First-principles data

crystal; space group; functional; result
ZrHf2C3; P-3m1; DFT-r2SCAN; ΔEf -1.14 eV/atom
PbMgSc2O5; Cmcm; DFT-r2SCAN; "crystal density 6.05 g/cm³; signed distance to the hull of all other phases (positive above) 111 meV atom⁻¹; cohesive energy (E_coh) 5.95 eV/atom"